| Crystal | Space group | Method | Absorption of a small sphere in water (400 to 700 nm) [μm²/μm³] | Absorption of a small sphere in water (700 to 1350 nm) [μm²/μm³] |
|---|---|---|---|---|
| hexagonal CaIr2 | No. 194 | r2SCAN | 13 | 3.6 |
| LaIrCuZn | R3m | r2SCAN | 15 | 5.6 |
| tetragonal La2Pd3PtSi4 | No. 115 | r2SCAN | 23 | 7.1 |
| tetragonal NbPd12Sn3 | No. 123 | r2SCAN | 12 | 2.7 |
| LaZn2Ga2 | I4/mmm | r2SCAN | 12 | 5.4 |
| fct iron platinum | - | r2SCAN | 12 | 6.0 |
| Y4RuAu3 | P4/mmm | r2SCAN | 26 | 7.6 |
| orthorhombic La3Mg3Zn8 | No. 71 | r2SCAN | 18 | 4.3 |
| Ca2IrCu2 | C2/c | r2SCAN | 20 | 6.3 |